| formula | symmetry | functional | result |
|---|---|---|---|
| ScAlBC | P-3m1 | r²SCAN | net magnetization 0.0 μ_B/atom |
| SrInGa | Pnma | r²SCAN | enthalpy of formation -0.6 eV per atom |
| InSb2S4Cl | C2/m | an independent-particle absorption spectrum (r2SCAN+rVV10, shifted to HSE06's gap) | theoretical maximum solar cell efficiency for a film 100 nm thick 8.8 %; birefringence at 589 nm 0.293; real part of the complex refractive index at 589 nm 3.47; computed energy of the absorption threshold above the fundamental gap 0.38 eV |
| Gd2Cr3Pt15 | R-3m | r²SCAN | enthalpy of formation -0.6 eV per atom |